We ran r2SCAN on Y3Si5/GaP (110) and found that its γ_int is 0.52 J m⁻². When CoGaB2O6 [R-3] (at 300 kelvin) is calculated with r2SCAN+U, the phonon frequency at which cumulative κ_lat reaches 50% of the total is 121 cm-1 and the phonon frequency at which cumulative κ_lat reaches 90% of the total is 287 cm-1. We ran r2SCAN+DMFT at 600 K with a fixed double counting, paramagnetic, with an assumed rate for phonons on Ni12Fe3Nb [P4/mmm] and found that its ρ(T = 600 K) calculated within DMFT is 152 μΩ-cm and its DMFT thermopower in the paramagnetic state at 600 K is 17 μV K⁻¹. We ran r2SCAN+U on Fe2CaNaSi4O12 [P1] and found that its total magnetic moment per atom is 0.00 Bohr magnetons per atom. We ran HSE06 on Cl on O's site in ferroelectric LiNbO3 [R3c] (remark: further charges may be stable) and found that its trap level E_t − E_v (+/0) is 4.30 eV and its donor ionization energy (+/0) is 0.82 eV. When C13H9N3O6S2 [P-1] is calculated with r2SCAN+rVV10, the shortest C–H distance is 1.08 Å, the shortest O–N distance is 1.22 Å, the first-neighbor distance r(C–C) is 1.37 Å and the shortest C–S distance is 1.72 Å. We ran r2SCAN+U on FeBa2As2O6 [C2/m] and found that its high-frequency edge of the phonon DOS is 801 cm-1, its average phonon wavenumber is 281 cm-1, its Debye characteristic temperature from the first moment of the phonon spectrum is 539 K, its width of the largest phonon bandgap is 178 cm-1, its zero-point vibrational energy is 52.2 meV per atom and its constant-volume specific heat capacity at 298 K is 0.395 J/g·K. We ran r2SCAN on V2MoB6 [P6/mmm] and found that its density of states within about 0.4 eV of the Fermi energy is 0.399 states/eV per atom. When Al2InNAs2 [Imm2] (ε_biax = -2.25% in the (100) plane, all other strains zero) is calculated with HSE06, the softest optical mode frequency at q = 0 (negative if unstable) is 100.9 cm-1. When TiMnN2 [P4/mmm] is calculated with r2SCAN, the calculated density is 5.79 g/cm3, the signed distance to the hull of all other phases (positive above) is 0 meV per atom, the E_coh is 5.64 eV/atom and the Fermi-level density of states is 0.34 per eV per atom. We ran r2SCAN on GaPtBa2 [P21/m] and found that its reflectance at 450 nm is 39 %, its reflectance at 550 nm is 52 %, its reflectance at 633 nm is 52 % and its reflectance at 650 nm is 51 %. We ran r2SCAN+rVV10 on InCaKSe3 [Cmcm] and found that its shortest In–Se distance is 2.53 Å, its shortest Ca–Se distance is 2.97 Å and its shortest K–Se distance is 3.34 Å. We ran HSE06 on V3RbO8 (010) [P21/m] (terminated by VO over O, from the bulk band edges) and found that its surface EA is 5.20 eV. When the (100) surface of TiGeTe6 [C2/m] (ending in 2 Te over 2 Te and Te) is calculated with r2SCAN+rVV10, the tensile surface stress τ averaged over in-plane directions is 0.0 N/m. We ran r2SCAN on TlRuS2O8 [C2/m] and found that its ⟨q_Bader⟩(Tl) is 0.90 e, its ⟨q_Bader⟩(Ru) is 1.72 e, its ⟨q_Bader⟩(S) is 4.05 e and its ⟨q_Bader⟩(O) is -1.34 e. We ran rev-vdW-DF2 on GaSCl [Amm2] (+0.75% biaxial strain in the (001) plane) and found that its m_e* is 0.31 m0.